DFT-r2SCAN run on NaNd2OsO6 (010) in P2_1/c, O termination above O and Nd (remark: 4f levels left out) finished: occupied surface-state level above the bulk VBM = 0.24 eV, azimuthally averaged tensile surface stress = 0.0 N/m
DFT-r2SCAN run on HfMn4Al8 in I4/mmm finished: interband part of Im ε(ω) at a photon energy of 0.5 eV = 79, interband part of Im ε(ω) at a photon energy of 0.75 eV = 53, interband part of Im ε(ω) at a photon energy of 1 eV = 35, interband part of Im ε(ω) at a photon energy of 1.25 eV = 28, interband part of Im ε(ω) at a photon energy of 1.5 eV = 22, interband part of Im ε(ω) at a photon energy of 2 eV = 16
HISS run on MgMo2Se4 in Fd-3m (remark: not the ground state) finished: total magnetic moment per atom = 0.86 μ_B/atom
DFT-r2SCAN run on SrPd3O4 in Pm-3n finished: B/G = 2.45, longitudinal sound velocity v_L = 5.85 km/s, sound velocity v_T (shear mode) = 3.01 km/s, v_m = 3.37 km/s, Debye characteristic temperature = 433 K, amorphous limit of the lattice thermal conductivity = 1.2 W/(m·K)
DFT-r2SCAN run on TiPdCuAu in I-4m2 finished: DOS(E_F) (with SOC) = 0.51 per eV per atom
DFT-r2SCAN run on Y2MnO2Se2 in P-4m2 finished: number of 4d electrons per yttrium atom in filled states = 1.3, centre of gravity of the occupied Y 4d states with respect to the top of the valence band = -3.50 eV, number of 3d electrons per manganese atom in filled states = 5.3, centre of gravity of the occupied Mn 3d states with respect to the top of the valence band = -2.50 eV, number of 2p electrons per oxygen atom in filled states = 4.9, centre of gravity of the occupied O 2p states with respect to the top of the valence band = -3.29 eV
DFT-r2SCAN run on Pt2CuSn4 (0001) in R-3m finished: electron work function = 4.05 eV
r2SCAN+rVV10 run on La5AsTe4 in I4/mmm finished: reflectance trough wavelength = 700 nm, reflectance at the dip = 14 %
DFT-r2SCAN run on In2SbBi in I-42d finished: lowest optical phonon frequency at Γ (imaginary shown as negative) = 30.27 cm^-1
DFT-r2SCAN run on MgZn14Ga in Amm2 finished: real part of the relative permittivity at 633 nm = -39, ε″(633 nm) = 48
r2SCAN+rVV10 run on (H3O)CdCl3 in Pnma finished: volume = 16.5 Å^3/atom
DFT-HSE06 run on Ti2MoAlN2 in Imm2, under 16 GPa pressure finished: calculated electronic band gap = 0.00 eV
r2SCAN + SOC run on SrIn in Fdd2 (remark: The undoped crystal's own electrons and holes change the coefficient by 10 μV/K or more up to 10²⁰ per cm³ at 300 K, up to 10²¹ at 600 K and up to 10²¹ at 900 K, and the second set's often at heavier doping and lower temperature too. Those values, of which some even have their sign reversed, hang on the overlap, and on giving electrons and holes the same relaxation time. r2SCAN can close a real gap. HSE06 gives these bands no gap) finished: relaxation-time-normalized electrical conductivity of the undoped crystal parallel to the a axis at 300 K = 27 ×10¹⁸ per Ω m s, relaxation-time-normalized electrical conductivity of the undoped crystal parallel to the a axis at 600 K = 33 ×10¹⁸ per Ω m s, relaxation-time-normalized electrical conductivity of the undoped crystal parallel to the a axis at 900 K = 41 ×10¹⁸ per Ω m s, ratio of b-axis electrical conductivity to relaxation time at 300 K without doping = 16 ×10¹⁸ per Ω m s, ratio of b-axis electrical conductivity to relaxation time at 600 K without doping = 22 ×10¹⁸ per Ω m s, ratio of b-axis electrical conductivity to relaxation time at 900 K without doping = 29 ×10¹⁸ per Ω m s
r2SCAN+rVV10 run on Na3CeAc2S6 in C2/m finished: volume = 26.1 Å^3/atom
DFT-r2SCAN run on Ti4NiC2 in Cmcm finished: ρλ product along the least favorable axis = 58.0 ×10⁻¹⁶ Ω m²
r2SCAN+rVV10 shifted to the HSE06 gap run on InRhBr6 in C2 finished: refractive index (589 nm, nearly ⊥ ab plane) = 2.25, refractive index at 589 nm for light polarized at 9° to a = 2.34, refractive index at 589 nm for light polarized along b = 2.34
r2SCAN and HSE06 run on PdZrF6 in R-3 finished: static dielectric constant κ = 6.2
DFT-r2SCAN run on Ta3VW4 in P4/mmm finished: elastic constant C11 = 371 GPa, elastic constant C12 = 196 GPa, elastic constant C13 = 200 GPa, elastic constant C33 = 373 GPa, elastic constant C44 = 51.9 GPa, elastic constant C66 = 60.3 GPa
DFT-r2SCAN run on Cu3SiS4 in I-42m finished: CIE 1976 lightness = 45, a* (CIELAB colour) = 1, b* value = -10, chroma C* = 10
r2SCAN+rVV10 run on CaCuScTe3 in P2_1/m finished: elastic constant C11 = 56.0 GPa, elastic constant C12 = 24.9 GPa, elastic constant C13 = 42.7 GPa, elastic constant C22 = 104 GPa, elastic constant C23 = 30.0 GPa, elastic constant C33 = 57.1 GPa
DFT-PBEsol run on Ru2CoNiAl4 in P4/mmm finished: length of lattice vector a = 4.115 Å, cell length c = 5.829 Å
r2SCAN+rVV10 run on BaSnAsO in P6_3mc finished: CIE 1976 lightness = 63, a* (CIELAB colour) = -5, b* value = 4, chroma C* = 6
r2SCAN+rVV10+SOC run on C6H6INO in P2_1, under 1 GPa pressure finished: calculated lowest direct bandgap = 3.627 eV
DFT-HSE06 run on K2NiVS4 in Fddd finished: calculated electronic band gap = 1.95 eV
DFT-r2SCAN run on Mn3Sn2Se2 in R-3m finished: DOS(E_F) (with SOC) = 0.43 per eV per atom
r2SCAN+rVV10 run on MgAl2S4 in R-3m finished: theoretical density = 2.39 g/cm3, formation energy ΔE_cp relative to the most competing phases = 38 meV/atom, E_coh per atom = 4.46 eV per atom
DFT-HSE06 run on Y2Ir2O7 in Fd-3m finished: largest unsigned sphere-projected magnetic moment among iridium sites = 0.52 μ_B
DFT-r2SCAN run on TaAl2Si (110) in I4/mmm finished: surface energy γ = 1.16 J/m^2
DFT-r2SCAN run on Mg2Ni3Zn in R-3m finished: rigidity modulus = 52.7 GPa, Young's modulus of elasticity = 138 GPa, negative ratio of transverse to axial strain = 0.31, theoretical density = 5.97 g/cm3, bulk modulus = 122 GPa, elastic anisotropy (universal index) = 0.28
DFT-r2SCAN run on Al3BN3P in P3m1, on the lattice of Ga3BN3P finished: average nearest-neighbour interatomic distance = 1.867 Å, mean first-shell distance at the Al site = 1.936 Å
DFT-r2SCAN run on Li3CuV4O12 in C2 finished: energy above the ground-state hull = 5 meV/atom, E_coh per atom = 5.45 eV per atom, theoretical density = 3.09 g/cm3
DFT-r2SCAN run on Ca2Cu3Al in P6_3/mmc finished: principal component of the electric field gradient at the calcium site = 0.85 ×10²¹ V/m², EFG asymmetry parameter η at the Ca site = 0.00, magnitude of the Ca quadrupole coupling constant = 0.843 MHz, frequency of the uppermost Ca NQR line = 0.181 MHz, principal component of the electric field gradient at the copper site = -2.11 ×10²¹ V/m², EFG asymmetry parameter η at the Cu site = 0.82